{"compound": "Ti2TaW", "space_group": "Imma", "method": "DFT (r2SCAN)", "CIELAB lightness L*": 76, "a*": 2, "colour coordinate b*": 1, "colour coordinate C* (CIELAB)": 3}
{"compound": "Co2UGe2", "space_group": "I4/mmm, #139", "method": "DFT (r2SCAN)", "CIELAB lightness L*": 73, "a*": 1, "colour coordinate b*": 2, "colour coordinate C* (CIELAB)": 3}